DFT results

orthorhombic CsPdPu$_{2}$S$_{4}$ [Cmcm, orthorhombic] by DFT (r2SCAN) => net moment per formula unit 9.05 μB
Rb2Sr2Nb3O10 [I4/mmm] by r²SCAN+rVV10 => magnetic moment per formula unit 0.00 μB
orthorhombic GdLuO$_{2}$Se [Cmce, orthorhombic] by DFT (r2SCAN) => net magnetic moment 0.00 μB/formula unit
CuPdTe3 [P-3m1] by r²SCAN+rVV10 => net moment per formula unit 0.00 μB